Q: What does PBEsol give for D022 TaPd₃?
A: The unit-cell volume is 119.4 Å³ and the number of atoms in the cell is 8.

Task: estimate the PBE result for Al1 Bi1 O3 (P6₃/mmc).
Answer: unit-cell volume 131.7 Å³ and number of formula units Z 2

Task: estimate the PET-OMat-S+D3(BJ) (machine-learned potential) result for SiO2 (P21/c).
Answer: unit-cell volume (Z = 8) 329.5 Å³

Q: What does PBEsol give for Al9 Hf1 Ta1 Ti1 (Fmm2)?
A: The unit-cell volume (Z = 4) is 770.1 Å³ and the volume per atom is 16.04 Å³.

Task: estimate the HSEsol result for perovskite bismuth indate (Pna2₁).
Answer: unit-cell volume 274.6 Å³, number of formula units Z 4 and volume per atom 13.73 Å³

Q: What does HSE06 give for Sc2V3Rh (R-3m)?
A: The unit-cell volume (hexagonal axes, 18 atoms) is 291.6 Å³.

Q: What does PBEsol give for Br6 Cs3 Y1 (Fm3̄m)?
A: The unit-cell volume (40 atoms) is 1804 Å³.

Task: estimate the PBEsol result for As2 Ba3 N8 O6 P4 (P1̄).
Answer: unit-cell volume (23 atoms) 311.6 Å³

Q: What does r²SCAN+U give for Ca1 Fe1 Mo2 O8 (P2)?
A: The unit-cell volume (Z = 1) is 144.5 Å³.

Task: estimate the r²SCAN+rVV10 result for La2 N1 P1 Se4 (P2₁).
Answer: unit-cell volume (80 atoms) 1874 Å³

Q: What does r²SCAN+rVV10 give for Ce1 O6 Sr2 Ta1 (C2/m)?
A: The unit-cell volume is 296.2 Å³ and the number of formula units Z is 2.

Q: What does rev-vdW-DF2 give for Fe1 P2 Rh1 Sr1 (I4̄m2)?
A: The unit-cell volume (Z = 2) is 173.8 Å³.

Task: estimate the r²SCAN result for Cu1 Ga2 La1 (R3̄m).
Answer: unit-cell volume (hexagonal axes, 12 atoms) 249.6 Å³

Task: estimate the r²SCAN result for Cd2 Hg1 Mn1 S4 (R3m) (remark: not the ground state).
Answer: unit-cell volume (hexagonal axes) 594.6 Å³ and number of formula units Z 3

Q: What does GFN1-xTB (tight binding) give for C1 Si4 (R3̄m)?
A: The unit-cell volume (hexagonal axes) is 524.0 Å³ and the number of formula units Z is 6.

Task: estimate the PET-OMat-S (machine-learned potential) result for MgCdHgSe3 (P3m1).
Answer: unit-cell volume (Z = 1) 175.1 Å³